Within r2SCAN meta-GGA, MgNbO6Ru (space group #102) is found to have a Néel point of 130 K, a mean-field transition temperature TMF of 175 K, a Weiss constant θ of -160 K, a magnon band width of 34 meV and a maximum magnon velocity of 14 km s⁻¹.
Within DD-RSH-CAM, an Al(i) center in AlInO3 (space group #194) (remark: further charges may be stable) is found to have a triple donor level (3+/2+) above Ev of 3.79 eV, a triple donor level (3+/2+) below Ec of 1.76 eV, a double donor level (2+/+) above Ev of 4.12 eV, a double donor level (2+/+) below Ec of 1.43 eV, a donor level (+/0) above Ev of 5.50 eV and a donor level (+/0) below Ec of 0.04 eV.
Within SevenNet-0 (machine-learned potential), a (10-10) slab of S2SeZn3 (space group #157) (17.3 Å thick) is found to have a γ_surf of 0.35 J m⁻².
Within r2SCAN meta-GGA, Rh5Ru (space group #123) is found to have a 11 component of the elastic stiffness tensor in Voigt notation of 554 GPa, a 12 component of the elastic stiffness tensor in Voigt notation of 122 GPa, a 13 component of the elastic stiffness tensor in Voigt notation of 200 GPa, a 33 component of the elastic stiffness tensor in Voigt notation of 469 GPa, a 44 component of the elastic stiffness tensor in Voigt notation of 206 GPa and a 66 component of the elastic stiffness tensor in Voigt notation of 133 GPa.
Within r2SCAN meta-GGA, InRh4Ti3 (space group #166) is found to have a modulus of elasticity in shear of 38.2 GPa, an E of 107 GPa, a Poisson's ratio ν of 0.40, a density of 9.04 g cm⁻³, a bulk modulus of 175 GPa and a universal anisotropy of 3.3.
ordered Ga1.5Al0.5NSb (space group #25) was studied in DFT (PBEsol), where its theoretical energy gap equals 0.00 eV.
Within r2SCAN meta-GGA, Sc2V2Ge2N (space group I4/mmm) is found to have a free-carrier plasma frequency of 2.09 eV, an rms band velocity at the Fermi level of 2.21 ×10⁵ m/s, an interconnect figure of merit ρλ of 26.7 ×10⁻¹⁶ Ω m², a ħω_p,min of 1.38 eV, a maximum plasma energy ħω_p of 2.37 eV and a figure of merit ρλ along the optimal transport axis of 21.3 ×10⁻¹⁶ Ω m².
Within r2SCAN meta-GGA, Co3Si7Y3 (space group #38) is found to have a 450 nm reflectance of 48 %, a 550 nm reflectance of 51 %, a 633 nm reflectance of 55 % and a 650 nm reflectance of 56 %.
Bi2OS2 (space group #36) was studied in HSE06 + spin-orbit coupling, where its number density of carriers of each sign without doping at 900 K equals 2e+16 per cm³.
Fe5Hf4Ta (space group #123) was studied in r2SCAN meta-GGA, where its magnetization M equals 0.00 Bohr magnetons per atom.
A sheet of Hf2PtS3Se3 (space group Cm) (1 layer) was studied in MACE-MPA-0+D3(BJ) (machine-learned potential), where its energy of cleavage equals 0.51 J m⁻².
SrNi4P3 (space group P4/mmm) was studied in r2SCAN meta-GGA, where its Ni NQCC (absolute value) equals 6.01 MHz and its highest pure quadrupole resonance frequency of nickel equals 3.02 MHz.
Interstitial Cl in bixbyite In2O3 (space group Ia-3) (in the growth that favours it most) was studied in r²SCAN with HSE06 band edges (remark: further charges may be stable), where its defect formation energy at the valence band maximum (q = +3) equals 2.36 eV, its defect formation energy at the valence band maximum (q = +2) equals 2.90 eV, its defect formation energy at the valence band maximum (q = +1) equals 3.32 eV, its defect formation energy at the valence band maximum (q = 0) equals 5.04 eV and its defect formation energy at the valence band maximum (q = -1) equals 6.85 eV.
CaF6Mn (space group #12) was studied in r²SCAN+U, where its Néel point equals 0.58 K, its mean-field transition temperature TMF equals 1.0 K, its Weiss constant θ equals -1.8 K, its magnon band width equals 0.24 meV, its maximum magnon velocity equals 0.14 km s⁻¹ and its minimum spin-wave velocity equals 0.05 km s⁻¹.
Within r2SCAN meta-GGA, GaLaSi (space group #109) is found to have a number of 5d electrons per lanthanum atom in filled states of 2.2, an occupied La 5d band center relative to the Fermi level of -2.34 eV, a number of 4f electrons per lanthanum atom in filled states of 0.1, an occupied La 4f band center relative to the Fermi level of -1.98 eV, a number of 4s electrons per gallium atom in filled states of 1.0 and an occupied Ga 4s band center relative to the Fermi level of -7.52 eV.
ordered In0.5Ga1.5O3 (space group #8) was studied in r2SCAN meta-GGA, where its effective electron mass at 23° to the a* axis equals 0.25 m_0, its electron effective mass at 23° from the c axis equals 0.26 m_0 and its conduction-band effective mass along b equals 0.27 m_0.
Cd3PbS4 (space group #8) (under biaxial strain of +3% in the (100) plane) was studied in GLLB-SC, where its theoretical min. direct gap equals 2.602 eV.
Within r2SCAN meta-GGA, MgTe2O5 (space group Pbcn) (at 300 K) is found to have a κL,a of 2.9 W/mK, a lattice thermal conductivity along the b axis of 2.5 W/mK and a lattice thermal conductivity along [001] of 2.4 W/mK.
Experiment gives GdC2 (I4/mmm) a formation enthalpy of -25 kcal/mol (298 K). GdC2 (space group I4/mmm) was studied in r²SCANh, where its ΔHf equals -0.28 eV/atom.
Cr2VW3 (space group #123) was studied in r2SCAN meta-GGA, where its free-carrier plasma frequency equals 5.85 eV, its rms band velocity at the Fermi level equals 5.84 ×10⁵ m/s, its interconnect figure of merit ρλ equals 9.35 ×10⁻¹⁶ Ω m², its ħω_p,min equals 5.67 eV, its maximum plasma energy ħω_p equals 5.94 eV and its figure of merit ρλ along the optimal transport axis equals 9.32 ×10⁻¹⁶ Ω m².
beryllium sulfide (BeS) (space group #186) (T = 600 K) was studied in r2SCAN meta-GGA, where its percentage ratio of third-order to harmonic forces under classical thermal sampling equals 21, its percentage share of four-phonon interactions in the scattering of heat-conducting phonons equals 10 and its percent of lattice heat conduction due to interband phonon tunneling equals 5.
Ba3F2O5Sc2 (space group #139) was studied in HSE06 hybrid DFT, where its magnetization M equals 0.00 Bohr magnetons per atom.
Within MACE-MPA-0 (machine-learned potential), a (11-20) slab of bismuth indate (BiInO3) (space group #161) (11.7 Å thick) is found to have a γ_surf of 0.85 J m⁻².
Within r2SCAN meta-GGA, Co2CrZn (space group #123) is found to have a volume-normalised absorption cross-section of a small spherical particle in water over 400–700 nm of 10 μm²/μm³ and a volume-normalised absorption cross-section of a small spherical particle in water over 700–1350 nm of 4.2 μm²/μm³.
Within r²SCAN+rVV10, AsBiS3 (space group #62) is found to have a splitting of the top two valence bands of 0.00 eV.
Within r2SCAN meta-GGA, Rh3Si2 (space group P-3m1) is found to have an Im ε_inter at ħω = 3 eV of 11 and an Im ε_inter at ħω = 5 eV of 9.1.
K2Mg2Nb4O13 (space group #12) was studied in r2SCAN meta-GGA, where its number of 3p electrons per potassium atom in filled states equals 6.0, its potassium 3p band centre (filled states only, valence band top at zero) equals -10.96 eV, its number of 4d electrons per niobium atom in filled states equals 2.6, its niobium 4d band centre (filled states only, valence band top at zero) equals -3.20 eV, its number of 2p electrons per oxygen atom in filled states equals 5.0 and its oxygen 2p band centre (filled states only, valence band top at zero) equals -1.87 eV.
Mn5PdS8 (space group #216) was studied in r2SCAN meta-GGA, where its modulus of elasticity in shear equals 21 GPa and its E equals 58 GPa.
ruthenium diselenide (RuSe2) (space group #12) was studied in r²SCAN+rVV10, where its free-carrier plasma frequency equals 0.25 eV, its rms band velocity at the Fermi level equals 1.26 ×10⁵ m/s, its ħω_p,min equals 0.18 eV, its maximum plasma energy ħω_p equals 0.32 eV and its figure of merit ρλ along the optimal transport axis equals 730 ×10⁻¹⁶ Ω m².
A Ca(i) center in BaCa5Te6 (space group #12) was studied in HSE06 hybrid DFT (remark: further charges may be stable), where its double donor level (2+/+) above Ev equals 2.12 eV, its double donor level (2+/+) below Ec equals 0.14 eV, its donor level (+/0) above Ev equals 2.22 eV and its donor level (+/0) below Ec equals 0.04 eV.
Within r²SCAN + spin-orbit coupling, n-type conduction in Ba3O8Ta2 (space group #166) is found to have a peak relaxation-time-normalized power factor at 300 K of 2.8 ×10¹⁰ W/(m K² s), a peak relaxation-time-normalized power factor at 600 K of 7.6 ×10¹⁰ W/(m K² s) and a peak relaxation-time-normalized power factor at 900 K of 17 ×10¹⁰ W/(m K² s).
Al2CuGaLa (space group #44) was studied in r2SCAN meta-GGA, where its real part ε1 of the complex permittivity for 633 nm light equals -1.5 and its optical dielectric constant (imaginary part, 633 nm) equals 28.